Simulation summary

formula, space group, functional, remark, result
tetragonal LiBO₂, -, r²SCAN, -, volume of the unit cell 114.1 Å³; number of atoms in the cell 16
Bi2TeSe2, P-3m1, r²SCAN, -, unit cell volume 163.7 Å³; number of formula units Z 1
rhombohedral Bi₂Se₃, R3̄c, r2SCAN+rVV10, -, "cell volume (hexagonal axes, 30 atoms) 928.5 Å³"
triclinic (POBr₃)₂(Br₂), P1̄, r2SCAN+D4, -, unit-cell volume (Z = 1) 369.8 Å³; volume per atom 30.82 Å³
orthorhombic NdPd₂Ge, Pnma, r²SCAN, -, conventional cell volume (16 atoms) 306.9 Å³
orthorhombic NiTa₂O₆, Cmmm, r²SCAN, not the ground state, unit-cell volume 408.7 Å³; number of formula units Z 4
triclinic NbOCl₂F, P1̄, r2SCAN+rVV10, -, unit cell volume 428.8 Å³; number of formula units Z 4; volume per atom 21.44 Å³
monoclinic FeTeO₄F, C2/c, PBEsol, not the ground state, unit cell volume (28 atoms) 397.1 Å³
tetragonal Ga₃As₂Bi, I4̄m2, PBE, -, unit cell volume 321.3 Å³; number of formula units Z 2
monoclinic Zn₄In₂AsPN₈, Pm, PET-OMat-S (machine-learned potential), -, conventional cell volume (Z = 1) 197.6 Å³
Mg3ZnHgSTe4, Cm, r²SCAN, -, volume of the conventional unit cell 1236 Å³; number of formula units Z 4
cubic PuCd₃, Pm3̄m, PBEsol, not the ground state, unit cell volume (4 atoms) 96.12 Å³
LiCo3O5, P-1, r2SCAN+U, -, conventional cell volume (Z = 2) 160.2 Å³
Ti2PTe2, P-3m1, r2SCAN+rVV10, -, volume of the unit cell 111.3 Å³; number of formula units Z 1
rhombohedral Sc₂GaO₄, R3m, r²SCAN, -, cell volume V (hexagonal axes) 1124 Å³; number of atoms in the cell 84
orthorhombic Na₂PdClBr₃, Amm2, r2SCAN+SOC, -, cell volume 378.9 Å³; number of atoms in the cell 14
delafossite CuScO₂, R3̄m, PET-OMat-S (machine-learned potential), -, "volume of the conventional unit cell (hexagonal axes, 12 atoms) 156.7 Å³"
tetragonal TbCr₉Cd₂, P4/mbm, PBE, -, unit cell volume 360.0 Å³; number of formula units Z 2; volume per atom 15.00 Å³
trigonal BiSCl, P3m1, SevenNet-0+D3(BJ) (machine-learned potential), -, unit cell volume (Z = 1) 82.82 Å³
Li3Co2H9, P63/mmc, r²SCAN, -, volume of the unit cell (Z = 2) 206.1 Å³
orthorhombic IrPSe, Pmn2₁, PET-OMat-S+D3(BJ) (machine-learned potential), -, volume of the conventional unit cell 101.2 Å³; number of atoms in the cell 6
monoclinic CaRu₂Ga₅, C2/m, PBEsol, -, cell volume V (Z = 2) 271.7 Å³; volume per atom 16.98 Å³
rhombohedral In₂Ga₃N₃As₂, R3m, MACE-MPA-0 (machine-learned potential), -, "cell volume (hexagonal axes, 30 atoms) 533.5 Å³"
tetragonal Gd₄BiSbC₄, P4/mmm, HISS, -, conventional cell volume (Z = 1) 205.9 Å³; volume per atom 20.59 Å³
Cs2LiYI6, Fm-3m, r2SCAN+rVV10, -, unit cell volume (Z = 4) 1670 Å³
MgRh5, P-62m, TM, -, unit cell volume (Z = 1) 84.31 Å³
tetragonal ZrPt₇, I4/mmm, PBEsol, -, unit cell volume 248.1 Å³; number of atoms in the cell 16
tetragonal RaGdCuO₂(BO₃), P4bm, r²SCAN, -, cell volume 230.8 Å³; number of formula units Z 2
orthorhombic Ba₂Au, Cmce, LDA, -, unit cell volume (Z = 4) 545.3 Å³
tetragonal V₂Pd₃, I4/mmm, MACE-MPA-0 (machine-learned potential), -, unit cell volume (Z = 2) 145.7 Å³
SrMg2Bi2, Fmmm, PBEsol, -, cell volume V (20 atoms) 604.2 Å³
monoclinic MgSbSe₂I, C2/m, PET-OMat-S (machine-learned potential), -, conventional cell volume (Z = 4) 576.8 Å³